Calculated properties

formula	symmetry	method	K [GPa]	experiment
Sr2WO5	Pnma	r²SCAN	102	-
TlSe-type In0.5Ga0.5Te	I4/mcm	r²SCAN+rVV10	27	-
F6O6Sb4Zn3	I-43m	r²SCAN	81	-
tetragonal O3SrTi	I4/mcm	r²SCAN	186	O3SrTi (Pm-3m): bulk modulus = 174.1 GPa (adiabatic)